Calculated properties

Calculations on MgSnO2F2 (Pca21) with r2SCAN yield a net moment of 0.00 μB/formula unit. Calculations on Mg$_{2}$Ga$_{2}$Te$_{2}$S$_{3}$ (No. 164) with r2SCAN+rVV10 yield a M$_{tot}$ of 0.00 μB per formula unit. With PBE+U, we obtain for SbVO$_{3}$F (No. 14) (remark: another spin order may be lower) a total magnetic moment per formula unit of 1.00 μB. With r2SCAN, we obtain for Pb$_{3}$La$_{2}$Nd$_{4}$O$_{6}$ (No. 139) (remark: 4f moments left out) a magnetic moment of 0.00 μB per formula unit. Calculations on TiW$_{3}$C$_{3}$ (No. 221) with r2SCAN yield a total magnetization per formula unit of 0.00 Bohr magnetons. With r2SCAN, we obtain for CrGe$_{5}$Te$_{6}$Se (No. 160) (remark: the magnetic order is undecided) a total magnetic moment per formula unit of 0.00 μB. Calculations on Gd$_{3}$SbO$_{7}$ (No. 63) with r2SCAN (remark: the magnetic order is undecided) yield a total spin moment of 0.00 μB per formula unit. Calculations on BaSr(O$_{2}$)$_{2}$ (No. 12) with r2SCAN+rVV10 yield a magnetic moment per formula unit of 0.00 μB. With PBEsol, we obtain for Y$_{2}$Co$_{2}$O$_{3}$S$_{3}$ (No. 115) (remark: another spin order may be lower) a net moment of 1.38 μB/formula unit. With HSE06, we obtain for Li$_{2}$Ga$_{3}$N$_{3}$H$_{2}$ (No. 160) a total magnetization per formula unit of 0.00 Bohr magnetons. With PBE, we obtain for Mn$_{2}$Hg$_{2}$S$_{3}$Se (No. 160) (remark: not the ground state) a total magnetic moment per formula unit of 9.98 μB. Calculations on MnCo (Cmmm) with PBEsol (remark: not the ground state; doubtful) yield a magnetic moment per formula unit of 0.75 μB. With HSE06, we obtain for Gd$_{3}$Cd$_{7}$ (No. 65) (remark: another spin order may be lower) a magnetic moment of 22.37 μB/formula unit. With r2SCAN, we obtain for TlLaO$_{3}$ (No. 185) a total spin moment of 0.00 μB per formula unit. With r2SCAN, we obtain for LaY$_{3}$Co (No. 12) a magnetic moment of 0.73 μB per formula unit. With PBE0, we obtain for alpha-lithium aluminate (No. 166) a magnetic moment of 0.00 μB/formula unit.